First-principles data

We ran revPBE on LaPtNiSi2 (I4mm) and found that its cell volume V is 179.0 Å³ and its number of atoms in the cell is 10.
We ran DFT (r2SCAN) on CsCl-type AgCl and found that its unit-cell volume is 39.12 Å³, its number of atoms in the cell is 2 and its volume per atom is 19.56 Å³.
When MgHg2Se3 (Cm) is calculated with B3PW91, the unit cell volume (Z = 4) is 688.9 Å³ and the volume per atom is 28.71 Å³.
When MnTa2Se4 (C2/m) is calculated with PET-OMat-S (machine-learned potential), the unit cell volume is 281.8 Å³ and the number of formula units Z is 2.
When CsNi12CuZn9Sb2 (P4/mmm) is calculated with DFT (r2SCAN), the conventional cell volume (25 atoms) is 357.8 Å³.
We ran MACE-MPA-0 (machine-learned potential) on VMo4 (Fmmm) and found that its unit cell volume is 305.9 Å³ and its number of atoms in the cell is 20.
We ran DFT (PBEsol) on PrNb2Ir2 (I4/mmm) and found that its volume of the conventional unit cell is 205.5 Å³ and its number of atoms in the cell is 10.
When RuCo4Si5 (Cmmm) is calculated with PET-OMat-S (machine-learned potential), the cell volume (Z = 2) is 225.0 Å³ and the volume per atom is 11.25 Å³.
We ran DFT (r2SCAN) on LuNiPb (P-62m) and found that its conventional cell volume (9 atoms) is 178.3 Å³.
When CuNiO2 (R-3m) is calculated with SevenNet-0 (machine-learned potential), the conventional cell volume (hexagonal axes) is 131.3 Å³, the number of atoms in the cell is 12 and the volume per atom is 10.94 Å³.
When GaB3N4 (P-43m) is calculated with hybrid DFT (HSE06), the cell volume V (8 atoms) is 56.73 Å³ and the volume per atom is 7.091 Å³.
We ran DFT (r2SCAN) on Na3VO4 (P-42_1c) and found that its cell volume is 205.0 Å³, its number of atoms in the cell is 16 and its volume per atom is 12.81 Å³.
We ran DFT (r2SCAN) on K2CuVSe4 (Fddd) and found that its cell volume (Z = 8) is 1773 Å³.
We ran r²SCANh on NdN (Fm-3m) and found that its unit cell volume is 136.9 Å³ and its number of atoms in the cell is 8.
We ran DFT (r2SCAN) on Ba6In2O (Fm-3m) and found that its cell volume V is 1418 Å³, its number of atoms in the cell is 36 and its volume per atom is 39.39 Å³.
We ran DFT (PBE) on In3GaAs4 (Pmm2) (remark: doubtful: the cell isn't fully relaxed) and found that its unit-cell volume is 226.7 Å³ and its number of formula units Z is 1.
When Zr2Nb2Ge3 (C2/m) is calculated with PET-OMAD-S (machine-learned potential), the unit cell volume is 251.5 Å³ and the number of formula units Z is 2.
We ran DFT (r2SCAN) on Sr2Fe2OS2F2 (I4/mmm) and found that its conventional cell volume is 291.2 Å³, its number of formula units Z is 2 and its volume per atom is 16.18 Å³.
We ran DFT (r2SCAN) on Ir3RhIn4 (I4/mmm) and found that its volume of the conventional unit cell is 266.9 Å³ and its number of formula units Z is 2.
We ran DFT (r2SCAN) on Ac2CuOsO8 (P-1) and found that its unit-cell volume (Z = 1) is 166.7 Å³ and its volume per atom is 13.89 Å³.
When Pb3Sn2Se5 (C2/m) is calculated with DFT (r2SCAN), the volume of the conventional unit cell (20 atoms) is 572.7 Å³.
When Cr2B (I4/mcm) is calculated with DFT (r2SCAN), the unit-cell volume (12 atoms) is 110.8 Å³.
When monoclinic BaBiO3 (C2/m) is calculated with r²SCAN+rVV10, the cell volume (20 atoms) is 328.6 Å³ and the volume per atom is 16.43 Å³.
We ran hybrid DFT (HSE06) on Lu2NbVO8 (I-4m2) and found that its unit cell volume (Z = 2) is 324.4 Å³.